DFT (PBEsol) predicts that As substituting for Sn in Cu4SnSb [F-43m] (1 in 4) has a density of states N(E) averaged over approximately E<sub>F</sub> ± 0.4 eV of 0.341 states/eV per atom.
DFT (PBEsol) gives Ga<sub>6</sub>NAs<sub>4</sub>Sb [No. 8] a density of states N(E) averaged over approximately E<sub>F</sub> ± 0.4 eV of 0.114 states/eV per atom.
SCAN gives substitutional Li on the Cu site in CoNiCuAl<sub>2</sub> [No. 156] (1 out of 6) a density of states N(E) averaged over approximately E<sub>F</sub> ± 0.4 eV of 0.563 states/eV per atom.
HSE06 hybrid DFT gives SrCa<sub>3</sub>Au<sub>4</sub> [No. 123] a density of states N(E) averaged over approximately E<sub>F</sub> ± 0.4 eV of 0.547 states/eV per atom.
DFT (PBEsol) predicts that Ni<sub>2</sub>PdInSn<sub>2</sub> [No. 74] has a density of states N(E) averaged over approximately E<sub>F</sub> ± 0.4 eV of 0.412 states/eV per atom, an arithmetic mean of the Voigt and Reuss shear moduli of 50.64 GPa, an aggregate Young's modulus Y (VRH) of 133.7 GPa, a largest normal-mode wavenumber at the simulation cell's Brillouin-zone center of 248.5 cm-1, a Ni<sub>3</sub>InSn<sub>2</sub>–Pd<sub>3</sub>InSn<sub>2</sub> mixing energy (P6/mmm endmembers as reference) of 22.11 meV atom⁻¹ and a Poisson's ratio (Voigt–Reuss–Hill average) of 0.320.
TM predicts that Sr<sub>4</sub>Mg<sub>3</sub> [No. 65] has a density of states N(E) averaged over approximately E<sub>F</sub> ± 0.4 eV of 1.103 states/eV per atom.
HSE12 gives the neutral Hf self-interstitial in HfTe [No. 187] (simulation box of 36 atoms) a density of states N(E) averaged over approximately E<sub>F</sub> ± 0.4 eV of 0.211 states/eV per atom.
HSE06 hybrid DFT predicts that ScGaAl [No. 62] has a density of states N(E) averaged over approximately E<sub>F</sub> ± 0.4 eV of 0.439 states/eV per atom.
DFT (PBEsol) gives Ti2FeIr2PdZnGa [#24] (uniaxially strained by +2.4% along [100]) a density of states N(E) averaged over approximately E<sub>F</sub> ± 0.4 eV of 0.454 states/eV per atom, a spin polarization around the Fermi energy of 9.63 %, a maximum spin magnetic moment on a single atom of 0.222 μ_B, a strain energy of 3.789 meV atom⁻¹ and a uniaxial tensile stress (negative in compression) of 1.887 GPa.
HSE06 hybrid DFT gives Mo<sub>2</sub>Si<sub>5</sub>C<sub>7</sub> [No. 160] a density of states N(E) averaged over approximately E<sub>F</sub> ± 0.4 eV of 0.202 states/eV per atom.
DFT (PBEsol) gives substitutional Se on the O site in Y<sub>3</sub>InO [No. 194] (1 out of 6) a density of states N(E) averaged over approximately E<sub>F</sub> ± 0.4 eV of 0.833 states/eV per atom.
HSE06 hybrid DFT predicts that a neutral N vacancy in Zr4C2NO [R-3m] (32-atom cell) has a density of states N(E) averaged over approximately E<sub>F</sub> ± 0.4 eV of 0.240 states/eV per atom.